r²SCAN+U predicts that PuSrTl₂Cl₈ (space group P-1, No. 2) has a depth of the opposite-spin VBM below the overall VBM of 0.01 eV and a CBM offset between the two spin channels of 1.12 eV.